Computed values

When tetragonal S1 Ta1 W1 (No. 129) is calculated with r2SCAN+rVV10, the volumetric mass density is 12.87 g cm⁻³, the atomization energy per atom is 6.83 eV atom⁻¹ and the density of states at the Fermi level is 0.569 per eV per atom.

We ran PBE on hexagonal Au1 Ge1 La1 (No. 186) and found that its volumetric mass density is 9.38 g cm⁻³, its atomization energy per atom is 4.56 eV atom⁻¹ and its density of states at the Fermi level is 0.17 per eV per atom.

We ran PBEsol on Zr (Fm-3m) and found that its volumetric mass density is 6.816 g cm⁻³, its mean nearest-neighbor separation is 3.156 Å, its a-axis lattice constant is 4.463 Å and its average distance from the Zr site to its 12 nearest neighbors is 3.156 Å. In experiments on Zr (α, hcp, P63/mmc), the density is 6.5 g/cm³ (298 K).

We ran r2SCAN on Sc3Ga5O12 (P21) and found that its volumetric mass density is 5.01 g cm⁻³, its energy relative to competing phases is 20 meV/atom and its atomization energy per atom is 5.75 eV atom⁻¹.

When monoclinic As2 Mo1 (No. 12) is calculated with PBE, the volumetric mass density is 7.91 g cm⁻³, the energy relative to competing phases is -25 meV/atom, the atomization energy per atom is 4.33 eV atom⁻¹ and the density of states at the Fermi level is 0.37 per eV per atom.

When monoclinic F1 Fe2 Na1 O3 (No. 8) is calculated with r2SCAN, the volumetric mass density is 4.20 g cm⁻³, the energy relative to competing phases is 155 meV/atom and the atomization energy per atom is 4.72 eV atom⁻¹.

We ran r2SCAN on tetragonal Al2 Sr1 (No. 141) and found that its volumetric mass density is 2.85 g cm⁻³, its energy relative to competing phases is 51 meV/atom, its atomization energy per atom is 3.24 eV atom⁻¹ and its density of states at the Fermi level is 0.66 per eV per atom. In the lab, Al2 Sr1 (orthorhombic, Imma) shows a density of 3.12 g/cm³.

When orthorhombic B3 La3 Rh5 (No. 25) is calculated with r2SCAN, the volumetric mass density is 8.51 g cm⁻³, the atomization energy per atom is 5.92 eV atom⁻¹ and the density of states at the Fermi level is 0.33 per eV per atom.

When monoclinic C1 I5 Y4 (No. 12) is calculated with r2SCAN+D4, the volumetric mass density is 5.40 g cm⁻³, the energy relative to competing phases is -12 meV/atom and the density of states at the Fermi level is 0.45 per eV per atom.

We ran r2SCAN+rVV10 on tetragonal Cd1 Te2 (No. 113) and found that its volumetric mass density is 6.13 g cm⁻³, its energy relative to competing phases is 64 meV/atom and its atomization energy per atom is 2.39 eV atom⁻¹.

We ran r2SCAN on Tl2MoO4 (Fddd) and found that its volumetric mass density is 6.59 g cm⁻³, its energy relative to competing phases is 17 meV/atom and its atomization energy per atom is 4.68 eV atom⁻¹.

We ran r2SCAN+U on hexagonal F3 Fe1 (No. 191) and found that its volumetric mass density is 3.01 g cm⁻³ and its energy relative to competing phases is 19 meV/atom. Experiment gives F3 Fe1 (R-3c) a density of 3.52 g/cm³ (293 K).

When orthorhombic Co1 Ir1 Os4 W2 (No. 38) is calculated with r2SCAN, the volumetric mass density is 20.49 g cm⁻³, the atomization energy per atom is 7.63 eV atom⁻¹ and the density of states at the Fermi level is 0.49 per eV per atom.

When 2H-LiNbS2 is calculated with r2SCAN, the volumetric mass density is 4.29 g cm⁻³, the energy relative to competing phases is -61 meV/atom and the atomization energy per atom is 4.98 eV atom⁻¹.

We ran optB86b-vdW on tetragonal Bi1 F1 O2 Pb1 (No. 129) and found that its volumetric mass density is 9.55 g cm⁻³.

When rhombohedral Ca1 H3 K1 O3 (No. 161) is calculated with r2SCAN+rVV10, the volumetric mass density is 2.23 g cm⁻³, the energy relative to competing phases is 42 meV/atom and the atomization energy per atom is 4.13 eV atom⁻¹.